Computed values

We ran r²SCAN+rVV10 on MnBa2SeO6 (#123) (remark: not the ground state) and found that its cell volume V (10 atoms) is 126.3 Å³.
We ran HSE06 on ZrTi5AlP2 (Amm2) and found that its unit cell volume (Z = 2) is 290.1 Å³.
We ran r2SCAN on GeNbO4 (#2) and found that its unit cell volume is 370.8 Å³ and its number of atoms in the cell is 24.
We ran SCAN on ordered Mg0.5Zn0.5O (#65) and found that its volume of the conventional unit cell is 195.7 Å³, its number of atoms in the cell is 16 and its volume per atom is 12.23 Å³.